Compound & Symmetry & Case & Theory & Remark & Result \\
\hline
MgCd₃S₂TeSe & Pm & in the MgZn₃S₂TeSe lattice & DFT (r2SCAN) & - & nearest-neighbor distance averaged over all atoms 2.445 angstrom; average distance from the Cd site to its 4 nearest neighbors 2.523 angstrom \\
Sr2IrCd & Cm & +2.25% biaxial strain in the (001) plane, other dimensions held & DFT-PBEsol & - & nearest-neighbor distance averaged over all atoms 2.991 angstrom; smallest first-neighbour distance of iridium 2.707 angstrom; distance from Ir to its farthest first-shell neighbor 2.707 angstrom \\
Sn₇Se₅Te₂ & R3̄m & [0001]–[11̄00] shear strain: +3.38% & DFT (r2SCAN) & - & nearest-neighbor distance averaged over all atoms 3.022 angstrom; smallest first-neighbour distance of tellurium 3.130 angstrom; distance from Te to its farthest first-shell neighbor 3.199 angstrom \\
TiRh₃ & Pm3̄m & [110]–[001] shear strain: +5.4% & DFT (r2SCAN) & - & nearest-neighbor distance averaged over all atoms 2.653 angstrom; smallest first-neighbour distance of rhodium 2.653 angstrom; distance from Rh to its farthest first-shell neighbor 2.757 angstrom \\
La2Ni3ZnSb4 & P-4m2 & +1% uniaxial strain along [110], other dimensions held & DFT-PBEsol & - & nearest-neighbor distance averaged over all atoms 2.703 angstrom; smallest first-neighbour distance of antimony 2.487 angstrom; distance from Sb to its farthest first-shell neighbor 2.639 angstrom \\
Ag₂Al (001) & C2/c & slab thickness = 6.9 Å & DFT (r2SCAN) & - & nearest-neighbor distance averaged over all atoms 2.798 angstrom; film thickness (nucleus to nucleus) 4.890 angstrom; shortest nearest-neighbor distance 2.787 angstrom \\
Ti₃O & R32 & in the Zr₃O lattice & DFT-PBEsol & - & nearest-neighbor distance averaged over all atoms 2.192 angstrom; average distance from the Ti site to its 2 nearest neighbors 2.196 angstrom \\
SrN₃Br & P2₁/m & in the SrN₃Cl lattice & DFT (r2SCAN) & - & nearest-neighbor distance averaged over all atoms 1.855 angstrom; average distance from the Br site to its 16 nearest neighbors 3.335 angstrom \\
BaTiIrIn & F4̄3m & - & DFT-PBEsol & - & nearest-neighbor distance averaged over all atoms 2.992 angstrom; unit-cell edge length a 6.910 angstrom; average distance from the Ba site to its 8 nearest neighbors 2.992 angstrom \\
Nb₂VC₂ & - & slab model of the (001) surface, ca. 11 Å thick, in the ordered crystal's own setting, outermost V sites occupied by W & DFT-PBEsol & - & nearest-neighbor distance averaged over all atoms 2.025 angstrom; thickness d from the bottommost to the topmost atom 9.766 angstrom; first-neighbor distance from a substitutional site to the film's host atoms 1.936 angstrom \\
Ag₃SO₄F & P4̄3m & under uniaxial strain of -3% in the [110] direction, other dimensions fixed & hybrid DFT (HSE06) & - & nearest-neighbor distance averaged over all atoms 1.918 angstrom; smallest first-neighbour distance of oxygen 1.474 angstrom; distance from O to its farthest first-shell neighbor 1.479 angstrom \\
CaMgBi & - & slab model of the (100) surface, ca. 9 Å thick, in the ordered crystal's own setting, outermost Ca sites occupied by La & DFT-PBEsol & - & nearest-neighbor distance averaged over all atoms 3.161 angstrom; thickness d from the bottommost to the topmost atom 6.856 angstrom; first-neighbor distance from a substitutional site to the film's host atoms 3.205 angstrom \\
Na₂CsNbO₄ & I4̄2m & in the Na₂TlNbO₄ lattice & DFT (r2SCAN) & - & nearest-neighbor distance averaged over all atoms 2.093 angstrom; average distance from the Cs site to its 8 nearest neighbors 2.994 angstrom \\
WPtRu & P4/nmm & in the WPtCu lattice & DFT (r2SCAN) & - & nearest-neighbor distance averaged over all atoms 2.614 angstrom; average distance from the Ru site to its 12 nearest neighbors 2.675 angstrom \\
Ca5B3O9F & Cm & +2.25% shear strain between [100] and [010] & DFT (r2SCAN) & - & nearest-neighbor distance averaged over all atoms 1.690 angstrom; smallest first-neighbour distance of fluorine 2.365 angstrom; distance from F to its farthest first-shell neighbor 2.458 angstrom \\
CsAuHgSe₂ & Cmme & in the CsAuHgS₂ lattice & DFT (r2SCAN) & - & nearest-neighbor distance averaged over all atoms 2.703 angstrom; avg. 1NN shell distance (Se site) 2.410 angstrom \\
Cu2GaBS4 & I-4 & +4.5% uniaxial strain along [100], other dimensions held & hybrid DFT (HSE06) & - & nearest-neighbor distance averaged over all atoms 2.104 angstrom; smallest first-neighbour distance of gallium 2.311 angstrom; distance from Ga to its farthest first-shell neighbor 2.317 angstrom \\
Ag₂Pt₂Ga & Immm & in the Mg₂Pt₂Ga lattice & DFT (r2SCAN) & - & nearest-neighbor distance averaged over all atoms 2.607 angstrom; average distance from the Ag site to its 15 nearest neighbors 3.102 angstrom \\
Ca₂Ag₃In₂ (100) & C2/m & slab thickness = 15.3 Å & DFT (r2SCAN) & - & nearest-neighbor distance averaged over all atoms 2.922 angstrom; film thickness (nucleus to nucleus) 13.61 angstrom; shortest nearest-neighbor distance 2.788 angstrom \\
Hf6ZrTi2 & P6/mmm & (10-10) surface, 8.4 Å film & DFT (r2SCAN) & - & nearest-neighbor distance averaged over all atoms 2.802 angstrom; film thickness (nucleus to nucleus) 7.338 angstrom; shortest nearest-neighbor distance 2.452 angstrom \\
Au₇Al₃ & C2/m & - & DFT-PBEsol & doubtful & nearest-neighbor distance averaged over all atoms 2.600 angstrom; lattice constant b 4.260 angstrom; lattice angle β of the conventional cell 98.18 degrees \\
NaCrSe₂ (112̄0) & R3m & slab thickness = 3.7 Å & DFT (r2SCAN) & - & nearest-neighbor distance averaged over all atoms 2.530 angstrom; film thickness (nucleus to nucleus) 2.067 angstrom; shortest nearest-neighbor distance 2.408 angstrom \\
MgTi2C & R-3m & +3.6% shear strain between [11-20] and [0001] & DFT (r2SCAN) & - & nearest-neighbor distance averaged over all atoms 2.351 angstrom; smallest first-neighbour distance of magnesium 3.079 angstrom; distance from Mg to its farthest first-shell neighbor 3.208 angstrom \\
MoIr & Pmma & on the lattice of NbIr & DFT (r2SCAN) & - & nearest-neighbor distance averaged over all atoms 2.788 angstrom; average distance from the Mo site to its 12 nearest neighbors 2.821 angstrom \\
C2HgN2 & I-42d & +1.5% shear strain between [110] and [001] & HSE06+D3 & - & nearest-neighbor distance averaged over all atoms 1.332 angstrom; smallest first-neighbour distance of nitrogen 1.155 angstrom; distance from N to its farthest first-shell neighbor 1.156 angstrom \\
W4Mo4Cr & Fmmm & (110) surface, 8.0 Å film & DFT (r2SCAN) & - & nearest-neighbor distance averaged over all atoms 2.530 angstrom; film thickness (nucleus to nucleus) 6.897 angstrom; shortest nearest-neighbor distance 2.317 angstrom \\
LaTaNbAu2 & I-4m2 & - & DFT (r2SCAN) & - & nearest-neighbor distance averaged over all atoms 2.884 angstrom; unit-cell edge length a 3.965 angstrom; unit-cell edge length c 13.92 angstrom; average distance from the Au site to its 5 nearest neighbors 2.856 angstrom \\
La₂Rh₂Ag & P2/m & +2.4% equibiaxial strain in (001), other strain components zero & DFT (r2SCAN) & - & nearest-neighbor distance averaged over all atoms 2.823 angstrom; smallest first-neighbour distance of lanthanum 2.920 angstrom; distance from La to its farthest first-shell neighbor 2.920 angstrom \\
TiTaCuC & R3m & in the TiTaAuC lattice & DFT (r2SCAN) & - & nearest-neighbor distance averaged over all atoms 2.323 angstrom; average distance from the Cu site to its 13 nearest neighbors 3.019 angstrom \\
Ni₂AuSn₂ (112̄0) & P3m1 & slab thickness = 8.5 Å & DFT (r2SCAN) & - & nearest-neighbor distance averaged over all atoms 2.556 angstrom; film thickness (nucleus to nucleus) 6.774 angstrom; shortest nearest-neighbor distance 2.466 angstrom \\
CoCrAs₂ (100) & Pmn2₁ & slab thickness = 6.9 Å & DFT (r2SCAN) & - & nearest-neighbor distance averaged over all atoms 2.341 angstrom; film thickness (nucleus to nucleus) 5.516 angstrom; shortest nearest-neighbor distance 2.253 angstrom \\
gray As & R3̄m & under uniaxial strain of +2% in the [11̄00] direction, other dimensions fixed & r2SCAN+D3(BJ) & - & nearest-neighbor distance averaged over all atoms 2.519 angstrom; smallest first-neighbour distance of arsenic 2.519 angstrom; distance from As to its farthest first-shell neighbor 2.542 angstrom \\